First-principles data

PBEsol+DMFT predicts that Ca1 Co2 O6 in #162 (fixed CaIr$_2$O$_6$ cell) has a Sommerfeld constant of 140.58 mJ/(mol K²). PBEsol+DMFT predicts that Bi1 Co4 In4 Sb3 in #215 (under uniaxial strain of +2% in the [110] direction) has a Sommerfeld constant of 15.94 mJ/(mol K²). PBEsol+DMFT predicts that C1 Mo1 Nb1 Sn1 in #164 has a Sommerfeld constant of 5.960 mJ/(mol K²). PBEsol+DMFT gives Au6 Hf3 Ti1 in #38 a Sommerfeld constant of 32.08 mJ/(mol K²).